Calculated properties

Q: What does r²SCAN give for LaY4Mg5 [P4/mmm] (remark: metallic, and in good metals electrons carry most of the heat)?
A: The B/G is 1.90, the longitudinal elastic wave velocity (vl) is 4.40 km s⁻¹, the transverse sound velocity is 2.45 km s⁻¹, the average sound velocity is 2.73 km s⁻¹, the Debye temperature (ΘD) is 266 K and the κ_min is 0.56 W/(m·K).

Q: What does r²SCAN give for Y6Pt13Al4 [Im-3m] (remark: metallic, and in good metals electrons carry most of the heat)?
A: The B/G is 2.51, the longitudinal elastic wave velocity (vl) is 4.42 km s⁻¹, the transverse sound velocity is 2.25 km s⁻¹, the average sound velocity is 2.53 km s⁻¹, the Debye temperature (ΘD) is 284 K and the κ_min is 0.71 W/(m·K).

Q: What does r²SCAN give for Ce2Ir3Si5 [Ibam] (remark: metallic, and in good metals electrons carry most of the heat)?
A: The B/G is 1.81, the longitudinal elastic wave velocity (vl) is 5.33 km s⁻¹, the transverse sound velocity is 3.01 km s⁻¹, the average sound velocity is 3.34 km s⁻¹, the Debye temperature (ΘD) is 387 K and the κ_min is 0.95 W/(m·K).

Q: What does r²SCAN give for Ca2Pt3Si5 [Ibam] (remark: metallic, and in good metals electrons carry most of the heat)?
A: The B/G is 2.56, the longitudinal elastic wave velocity (vl) is 5.08 km s⁻¹, the transverse sound velocity is 2.58 km s⁻¹, the average sound velocity is 2.89 km s⁻¹, the Debye temperature (ΘD) is 333 K and the κ_min is 0.85 W/(m·K).

Q: What does r²SCAN give for Mn2FeIr [I-4m2, No. 119] (remark: metallic, and in good metals electrons carry most of the heat)?
A: The B/G is 1.89, the longitudinal elastic wave velocity (vl) is 4.93 km s⁻¹, the transverse sound velocity is 2.74 km s⁻¹, the average sound velocity is 3.05 km s⁻¹, the Debye temperature (ΘD) is 382 K and the κ_min is 1.0 W/(m·K).

Q: What does r²SCAN give for V2Au3 [P4/nmm, No. 129] (remark: metallic, and in good metals electrons carry most of the heat)?
A: The B/G is 2.85, the longitudinal elastic wave velocity (vl) is 3.81 km s⁻¹, the transverse sound velocity is 1.86 km s⁻¹, the average sound velocity is 2.09 km s⁻¹, the Debye temperature (ΘD) is 245 K and the κ_min is 0.65 W/(m·K).

Task: estimate the r²SCAN result for EuNiSi2 [Cmcm, No. 63] (remark: metallic, and in good metals electrons carry most of the heat).
Answer: B/G 1.54, longitudinal elastic wave velocity (vl) 5.48 km s⁻¹, transverse sound velocity 3.23 km s⁻¹, average sound velocity 3.58 km s⁻¹, Debye temperature (ΘD) 413 K and κ_min 1.0 W/(m·K)

Q: What does r²SCAN give for Pd5In3 [Pbam, No. 55] (remark: metallic, and in good metals electrons carry most of the heat)?
A: The B/G is 4.06, the longitudinal elastic wave velocity (vl) is 4.19 km s⁻¹, the transverse sound velocity is 1.80 km s⁻¹, the average sound velocity is 2.04 km s⁻¹, the Debye temperature (ΘD) is 237 K and the κ_min is 0.66 W/(m·K).

Task: estimate the r²SCAN result for TiCoNiIr [Pmmm, No. 47] (remark: metallic, and in good metals electrons carry most of the heat).
Answer: B/G 1.91, longitudinal elastic wave velocity (vl) 5.70 km s⁻¹, transverse sound velocity 3.17 km s⁻¹, average sound velocity 3.53 km s⁻¹, Debye temperature (ΘD) 451 K and κ_min 1.2 W/(m·K)

Task: estimate the r²SCAN result for SrNiRh2Ga4 [R-3m] (remark: metallic, and in good metals electrons carry most of the heat).
Answer: B/G 2.26, longitudinal elastic wave velocity (vl) 4.39 km s⁻¹, transverse sound velocity 2.32 km s⁻¹, average sound velocity 2.59 km s⁻¹, Debye temperature (ΘD) 298 K and κ_min 0.75 W/(m·K)

Task: estimate the r²SCAN result for Ag6SiF12 [R-3] (remark: metallic, and in good metals electrons carry most of the heat).
Answer: B/G 9.34, longitudinal elastic wave velocity (vl) 3.56 km s⁻¹, transverse sound velocity 1.09 km s⁻¹, average sound velocity 1.24 km s⁻¹, Debye temperature (ΘD) 152 K and κ_min 0.54 W/(m·K)

Q: What does r2SCAN+U give for Rb3CrF6 [Fm-3m, No. 225]?
A: The B/G is 4.40, the longitudinal elastic wave velocity (vl) is 3.70 km s⁻¹, the transverse sound velocity is 1.54 km s⁻¹, the average sound velocity is 1.75 km s⁻¹, the Debye temperature (ΘD) is 197 K and the κ_min is 0.54 W/(m·K).